First-principles data

Crystal, Symmetry, Functional, Result
anti-ThCr2Si2-type La2BiO2, -, MACE-MPA-0 (machine-learned potential), unit cell volume 235.6 Å³; number of formula units Z 2
P2S8, "C2221, #20", r2SCAN+D4, unit cell volume 1021 Å³; number of atoms in the cell 40
Tl2Te5, "I4/m, #87", DFT-PBEsol, unit cell volume 470.1 Å³; number of atoms in the cell 14
Ta2WReP4, P-6m2, SevenNet-l3i5 (machine-learned potential), unit cell volume 122.3 Å³; number of formula units Z 1; volume per atom 15.28 Å³
NbP, Fm-3m, DFT-PBE, unit cell volume (Z = 4) 130.2 Å³
VTiTaGe3, Imm2, MACE-MPA-0 (machine-learned potential), unit cell volume 201.0 Å³; number of formula units Z 2
aluminate sodalite Cd4Al6O12Te, -, DFT-HSE06, unit cell volume (Z = 2) 723.6 Å³
NiCu4, "R-3m, #166", MACE-MPA-0 (machine-learned potential), "unit cell volume (hexagonal axes, Z = 3) 176.4 Å³"
CrPt, "P4/mmm, #123", MACE-MPA-0 (machine-learned potential), unit cell volume 28.72 Å³; number of formula units Z 1
ZrNbN2, P-6m2, PET-OMat-S (machine-learned potential), unit cell volume 45.82 Å³; number of formula units Z 1; volume per atom 11.46 Å³
C16H12O2, "P21, #4", r2SCAN+D3(BJ), unit cell volume 571.8 Å³; number of atoms in the cell 60
SrHg2Al2, I4/mmm, DFT-PBEsol, unit cell volume (10 atoms) 229.0 Å³
V5Co, Cmmm, DFT-r2SCAN, unit cell volume 150.7 Å³; number of formula units Z 2
CsLaS2, "R-3m, #166", DFT-PBE, unit cell volume (hexagonal axes) 397.2 Å³; number of atoms in the cell 12; volume per atom 33.10 Å³
NiZnS4, P21/c, DFT-PBEsol, unit cell volume (12 atoms) 186.2 Å³; volume per atom 15.52 Å³
LiNCO, "R3m, #160", vdW-DF2, "unit cell volume (hexagonal axes, 12 atoms) 133.9 Å³; volume per atom 11.16 Å³"